With GGA-PBE, we obtain for tetragonal Pb2CGe in P-4m2 a volume of the unit cell (4 atoms) of 103.2 Å³.

Calculations on trigonal ordered Cd0.5Hg0.5Se0.5Te0.5 in P3m1 with PET-OMat-S (machine-learned potential) yield a volume of the unit cell (4 atoms) of 134.2 Å³.

Calculations on cubic Pb2AlTaO6 in Fm-3m with MACE-MPA-0 (machine-learned potential) yield a volume of the unit cell (40 atoms) of 501.7 Å³.

Calculations on trigonal C7Ge4Si in P3m1 with r²SCAN yield a volume of the unit cell of 135.5 Å³ and a number of atoms in the cell of 12.

Calculations on tetragonal Rh3V2O10 in P42/mnm with r²SCAN yield a volume of the unit cell of 303.3 Å³ and a number of atoms in the cell of 30.

With RPBE, we obtain for tetragonal PbSn4Te5 in I4/mmm a volume of the unit cell (20 atoms) of 701.4 Å³.

Calculations on tetragonal Na2CdSiSe4 in I-4 with r²SCAN+rVV10 yield a volume of the unit cell (16 atoms) of 432.5 Å³.

Calculations on rhombohedral Y2Se3 (yttrium(III) selenide) in R-3m with PET-OMat-S+D3(BJ) (machine-learned potential) yield a volume of the unit cell (hexagonal axes, Z = 3) of 414.1 Å³ and a volume per atom of 27.61 Å³.